Calculated properties

PdSeO$_{3}$ (palladium(II) selenite) (P2$_{1}$/m, no. 11), O 1s core level by HSE06 -> binding energy relative to the valence band maximum 528.70 eV
luzonite-type As$_{4}$GaIn$_{3}$ (P$\bar{4}$3m, no. 215), As 3d5/2 core level by HSE06 -> binding energy relative to the valence band maximum 39.82 eV
skutterudite iridium triphosphide, Ir 4f core level, reference: iridium, in space group 225 by r2SCAN -> binding energy relative to the valence band maximum 62.08 eV, shift in binding energy 1.28 eV, initial-state shift 0.44 eV, final-state part of the XPS binding energy shift 0.84 eV
SrNiO3 (P63mc), Ni 2p3/2 core level by r2SCAN+U -> binding energy relative to the valence band maximum 857.75 eV
chalcopyrite AgGaSe2 (I-42d), Ga 2p3/2 core level by HSE06 -> binding energy relative to the valence band maximum 1113.97 eV
CuGa$_{3}$P$_{2}$Se$_{2}$ (P$\bar{4}$m2, no. 115), Se 3d5/2 core level by HSE06 -> binding energy relative to the valence band maximum 53.43 eV
BaSeS2 (P-421m), Se 3d core level, reference: 2H-NbSe2, in space group 194 by r2SCAN -> binding energy relative to the valence band maximum 54.98 eV, shift in binding energy 1.88 eV, initial-state shift 1.11 eV, final-state part of the XPS binding energy shift 0.77 eV
AgSb$_{2}$F$_{12}$ (silver(II) hexafluoroantimonate) (P$\bar{1}$, no. 2), Sb 3d core level, reference: antimony, in space group 166 by r2SCAN -> binding energy relative to the valence band maximum 528.68 eV, shift in binding energy 0.48 eV, initial-state shift -2.17 eV, final-state part of the XPS binding energy shift 2.65 eV
Bi$_{2}$GeTe$_{4}$ (R$\bar{3}$m, no. 166), Bi 4f core level, reference: bismuth, in space group 166 by r2SCAN -> binding energy relative to the valence band maximum 157.50 eV, shift in binding energy 0.50 eV, initial-state shift 0.45 eV, final-state part of the XPS binding energy shift 0.05 eV
Ge$_{3}$O$_{8}$Zn$_{2}$ (P4$_{3}$32, no. 212), Ge 3d core level, reference: germanium, in space group 227 by r2SCAN -> binding energy relative to the valence band maximum 28.70 eV, shift in binding energy -0.66 eV, initial-state shift -1.65 eV, final-state part of the XPS binding energy shift 0.99 eV
GeS$_{2}$ (germanium(IV) sulfide) (I$\bar{4}$2d, no. 122), S 2p3/2 core level by HSE06 -> binding energy relative to the valence band maximum 160.25 eV
BaMn$_{2}$O$_{14}$P$_{4}$ (P$\bar{1}$, no. 2), P 2p3/2 core level by r2SCAN+U -> binding energy relative to the valence band maximum 133.45 eV
β-C2S, O 1s core level by HSE06 -> binding energy relative to the valence band maximum 527.02 eV
Ba5Y8Mn4O21 (I4/m), O 1s core level, reference: IrO2, in space group 136 by r2SCAN -> binding energy relative to the valence band maximum 529.74 eV, shift in binding energy -0.26 eV, initial-state shift -1.61 eV, final-state part of the XPS binding energy shift 1.35 eV
MgZn7O8 (Cm), Zn 2p3/2 core level by HSE06 -> binding energy relative to the valence band maximum 1016.44 eV
Al2WO6 (P42/mnm), Al 2p3/2 core level by HSE06 -> binding energy relative to the valence band maximum 71.49 eV
chalcopyrite AGS (I$\bar{4}$2d, no. 122), Ag 3d core level, reference: silver, in space group 225 by r2SCAN -> binding energy relative to the valence band maximum 367.26 eV, shift in binding energy -1.04 eV, initial-state shift -2.02 eV, final-state part of the XPS binding energy shift 0.98 eV
Ga$_{6}$La$_{4}$O$_{15}$ (Ima2, no. 46), O 1s core level, reference: IrO2, in space group 136 by r2SCAN -> binding energy relative to the valence band maximum 528.45 eV, shift in binding energy -1.55 eV, initial-state shift -3.22 eV, final-state part of the XPS binding energy shift 1.67 eV
samarium orthoaluminate perovskite, Al 2p3/2 core level by HSE06 -> binding energy relative to the valence band maximum 70.71 eV
SnWO4 (Pnna), W 4f7/2 core level by HSE06 -> binding energy relative to the valence band maximum 33.83 eV
hexagonal GeSb2Te4 (R-3m), Ge 3d core level, reference: germanium, in space group 227 by r2SCAN -> binding energy relative to the valence band maximum 29.84 eV, shift in binding energy 0.48 eV, initial-state shift 0.58 eV, final-state part of the XPS binding energy shift -0.10 eV
Pb4ZrTi3O12 (I4mm), O 1s core level, reference: IrO2, in space group 136 by r2SCAN -> binding energy relative to the valence band maximum 528.22 eV, shift in binding energy -1.78 eV, initial-state shift -2.74 eV, final-state part of the XPS binding energy shift 0.95 eV
monoclinic perovskite bismuth scandium oxide, Bi 4f core level, reference: bismuth, in space group 166 by r2SCAN -> binding energy relative to the valence band maximum 157.03 eV, shift in binding energy 0.03 eV, initial-state shift -1.23 eV, final-state part of the XPS binding energy shift 1.26 eV
perovskite YGaO3 (Pnma), O 1s core level by HSE06 -> binding energy relative to the valence band maximum 526.32 eV
sphalerite zinc(II) selenide, Zn 2p3/2 core level by HSE06 -> binding energy relative to the valence band maximum 1018.24 eV
PbZrO$_{3}$ (lead zirconium oxide) (Amm2, no. 38), Pb 4f core level, reference: lead, in space group 225 by r2SCAN -> binding energy relative to the valence band maximum 136.65 eV, shift in binding energy -0.25 eV, initial-state shift -1.79 eV, final-state part of the XPS binding energy shift 1.54 eV
Sr$_{2}$Nb$_{2}$O$_{7}$ (strontium pyroniobate) (Cmcm, no. 63), Sr 3d core level, reference: strontium, in space group 225 by r2SCAN -> binding energy relative to the valence band maximum 131.38 eV, shift in binding energy -2.82 eV, initial-state shift -4.53 eV, final-state part of the XPS binding energy shift 1.71 eV
stannite Cu$_{2}$SiTe$_{4}$Zn, Zn 2p core level, reference: zinc, in space group 194 by r2SCAN -> binding energy relative to the valence band maximum 1022.25 eV, shift in binding energy 0.45 eV, initial-state shift -0.30 eV, final-state part of the XPS binding energy shift 0.74 eV
monoclinic GaAlO3 (C2/m), Al 2p core level, reference: aluminium, in space group 225 by r2SCAN -> binding energy relative to the valence band maximum 72.33 eV, shift in binding energy -0.37 eV, initial-state shift -2.77 eV, final-state part of the XPS binding energy shift 2.39 eV
Ga$_{7}$InO$_{12}$ (P$\bar{1}$, no. 2), O 1s core level by HSE06 -> binding energy relative to the valence band maximum 526.98 eV
T′-phase lanthanum copper oxide, Cu 2p3/2 core level by HSE06 -> binding energy relative to the valence band maximum 929.60 eV
SiS2 (P21/c), S 2p3/2 core level by HSE06 -> binding energy relative to the valence band maximum 160.36 eV